| crystal | symmetry | functional | calculated band gap [eV] |
|---|---|---|---|
| MoFe2Pt5 | Pbam | r2SCAN | 0.00 |